Simulation summary

compound & symmetry & system & theory & remark & result & experiment \\
\hline
ordered In$_{0.25}$Ga$_{0.75}$Te$_{0.75}$S$_{0.25}$ & P3m1 & - & r²SCAN+D3(BJ) & - & lattice constant a 4.027 Å; lattice constant c 16.78 Å & - \\
Fe3Si & Fm-3m & Cu substituting for Si, 1 in 8 & DFT (PBEsol) & - & lattice constant a 5.539 Å; mean distance from the doped site to its 8 nearest neighbours 2.433 Å; change in volume per atom 0.609 % & - \\
φ-AgIn2 & I4/mcm & - & r2SCAN meta-GGA & doubtful: the k-mesh, or the interpolation on it, may be too coarse & lattice constant a 6.853 Å; lattice constant c 5.736 Å; shortest distance from Ag to its first shell of neighbours 2.868 Å & a = 6.883, c = 5.615 Å (CuAl2 type) \\
Ca$_{2}$LaO$_{6}$Ru & R$\bar{3}$ & cobalt-for-ruthenium substitution, substituted fraction x = 1/4 & r2SCAN meta-GGA & - & lattice constant a 5.899 Å; lattice constant c 13.76 Å; mean distance from the doped site to its 6 nearest neighbours 1.892 Å; change in volume per atom -1.751 % & - \\